Calculated properties

Q: What does HSE06 hybrid DFT give for ordered ZrTe1.5Se0.5 (P-3m1)?
A: The calculated band gap with spin-orbit coupling is 0.00 eV.

Q: What does HSE06 hybrid DFT give for Sr2AgAuBi2 (P3m1)?
A: The calculated band gap with spin-orbit coupling is 0.00 eV.

Q: What does r2SCAN meta-GGA give for HfTi2NiRh2Al3 (Amm2)?
A: The calculated band gap with spin-orbit coupling is 0.00 eV.

Task: estimate the HSE06 hybrid DFT result for a statistically disordered mixed crystal of SrMo0.1W0.9O4 (I4_1/a).
Answer: calculated band gap with spin-orbit coupling 5.53 eV

Task: estimate the r²SCAN+rVV10 result for AgZn2Te3 (Cc).
Answer: calculated band gap with spin-orbit coupling 0.00 eV

Q: What does r2SCAN meta-GGA give for TiTa2Mo6 (P-31m)?
A: The calculated band gap with spin-orbit coupling is 0.00 eV.

Task: estimate the r2SCAN meta-GGA result for Ca3Au3Si (C2/m).
Answer: calculated band gap with spin-orbit coupling 0.00 eV

Task: estimate the HSE06 hybrid DFT result for SrHfSb2 (R-3m).
Answer: calculated band gap with spin-orbit coupling 0.00 eV